Crystal; Space group; Functional; Remark; Result
KSrI3; Cmcm; PBEsol; -; volume of the unit cell (20 atoms) 843.8 Å³
Li4MgCdCo2N4; Pm; r2SCAN; not the ground state; "volume of the unit cell 123.7 Å³; number of formula units Z 1"
CaFe2Si2B; P4/mmm; r2SCAN; -; "volume of the unit cell 82.56 Å³; number of formula units Z 1; volume per atom 13.76 Å³"
CaV2O6 (calcium metavanadate); C2/m; optB86b-vdW; -; volume of the unit cell (Z = 2) 248.6 Å³
Mo2NiAl3; R-3m; MS-B86bl; -; "volume of the unit cell (hexagonal axes, Z = 3) 249.0 Å³; volume per atom 13.83 Å³"
ZnCdIn4Se8; C2; PBEsol; -; "volume of the unit cell (28 atoms) 765.8 Å³; volume per atom 27.35 Å³"
Al3BiO6; R3; PBE; -; "volume of the unit cell (hexagonal axes) 309.9 Å³; number of atoms in the cell 30"
ordered AlP0.5Sb0.5; Cm; MACE-MPA-0 (machine-learned potential); -; "volume of the unit cell 395.1 Å³; number of atoms in the cell 16; volume per atom 24.69 Å³"
Sc3PdGa3Si2; P-62m; r2SCAN; -; volume of the unit cell (Z = 1) 151.7 Å³
Zr2Al3C4; P63/mmc; PET-MAD-S 1.6 (machine-learned potential); -; volume of the unit cell (Z = 2) 216.7 Å³
Mo2W3Al; Cm; PBEsol; -; "volume of the unit cell (Z = 2) 184.5 Å³; volume per atom 15.38 Å³"
LuUC2; R-3m; PBEsol; -; volume of the unit cell (hexagonal axes, 12 atoms) 176.3 Å³
Fe5PbAl4; P4/mmm; PBEsol; -; "volume of the unit cell (10 atoms) 129.9 Å³; volume per atom 12.99 Å³"
KNaCuP; Pmma; r2SCANh; -; volume of the unit cell (Z = 4) 367.4 Å³
Ba2ScAuSe6; Fm-3m; r2SCAN; -; "volume of the unit cell 1114 Å³; number of atoms in the cell 40"
Zr2TiSnN4Cl4; Fmm2; PBE+D3(BJ); -; volume of the unit cell (48 atoms) 911.0 Å³
tetragonal CsPb2Br5; -; r2SCAN+rVV10; -; "volume of the unit cell (32 atoms) 1070 Å³; volume per atom 33.45 Å³"
Li3CuCl4; R3m; r2SCAN; -; "volume of the unit cell (hexagonal axes, 24 atoms) 480.7 Å³; volume per atom 20.03 Å³"
YScH2ClI3; P3m1; rVV10; -; volume of the unit cell (16 atoms) 379.1 Å³
SrMg2N2; C2/m; r2SCAN; -; "volume of the unit cell 433.2 Å³; number of formula units Z 6; volume per atom 14.44 Å³"
Cu(O2)F; Pmn21; r2SCAN; -; "volume of the unit cell 82.32 Å³; number of formula units Z 2"
NiS3; Pmmm; PET-OMat-S (machine-learned potential); -; "volume of the unit cell 58.04 Å³; number of atoms in the cell 4"
TiAg2; P4/nmm; r2SCAN+rVV10; -; "volume of the unit cell 101.8 Å³; number of atoms in the cell 6"
AuCu5Sn6; C2/m; PET-MAD-S 1.6 (machine-learned potential); -; "volume of the unit cell 465.7 Å³; number of atoms in the cell 24; volume per atom 19.41 Å³"